First-principles data

1. AuBr₃ in R3̄m: DFT-HSE06 (remark: without LO-TO splitting) maximum zone-center phonon frequency (no LO-TO splitting) 182 cm⁻¹
2. Sc3FeO in Pm-3m, -1% biaxial strain in the (111) plane: DFT-r2SCAN (remark: without LO-TO splitting) maximum zone-center phonon frequency (no LO-TO splitting) 471 cm⁻¹
3. Zr₃NiO in Cmcm: DFT-r2SCAN (remark: without LO-TO splitting) maximum zone-center phonon frequency (no LO-TO splitting) 419 cm⁻¹
4. rhombohedral double perovskite Ba₂BiSbO₆: SevenNet-0 (machine-learned potential) (remark: without LO-TO splitting) maximum zone-center phonon frequency (no LO-TO splitting) 653 cm⁻¹
5. La₂Ir₂Zn in Immm: DFT-PBEsol (remark: without LO-TO splitting) maximum zone-center phonon frequency (no LO-TO splitting) 213 cm⁻¹
6. CePtSi in P63/mmc: SevenNet-0 (machine-learned potential) (remark: without LO-TO splitting) maximum zone-center phonon frequency (no LO-TO splitting) 312 cm⁻¹
7. lithium formate monohydrate (CH₃LiO₃): r2SCAN+rVV10 (remark: without LO-TO splitting) maximum zone-center phonon frequency (no LO-TO splitting) 3484 cm⁻¹
8. Hf₃CO₄ in Cmcm: DFT-r2SCAN (remark: without LO-TO splitting) maximum zone-center phonon frequency (no LO-TO splitting) 830 cm⁻¹
9. Pb3GeSn2 in P3m1: DFT-PBEsol (remark: without LO-TO splitting) maximum zone-center phonon frequency (no LO-TO splitting) 192 cm⁻¹
10. SrHgAsH in P3m1: DFT-PBEsol (remark: without LO-TO splitting) maximum zone-center phonon frequency (no LO-TO splitting) 1162 cm⁻¹
11. As₂S₃ in C2/m: r2SCAN+rVV10 (remark: without LO-TO splitting) maximum zone-center phonon frequency (no LO-TO splitting) 355 cm⁻¹
12. Mg₃CdTe₄ in P4̄m2: r2SCAN+rVV10 (remark: without LO-TO splitting) maximum zone-center phonon frequency (no LO-TO splitting) 286 cm⁻¹
13. LaAu5F8 in I-4m2, on the lattice of LaAg5F8: PET-MAD-S 1.6 (machine-learned potential) (remark: without LO-TO splitting) maximum zone-center phonon frequency (no LO-TO splitting) 452 cm⁻¹
14. Fe₂Si in P3̄m1: DFT-HSE06 (remark: doubtful: the cells may be in different spin or electronic states, so their differences needn't come from the stated change; without LO-TO splitting) maximum zone-center phonon frequency (no LO-TO splitting) 331 cm⁻¹
15. Rb₂LiBi in Cmcm, +1% equibiaxial strain in (001): DFT-HSE06 (remark: without LO-TO splitting) maximum zone-center phonon frequency (no LO-TO splitting) 406 cm⁻¹
16. YAgSeS in P3m1: DFT-r2SCAN (remark: without LO-TO splitting) maximum zone-center phonon frequency (no LO-TO splitting) 326 cm⁻¹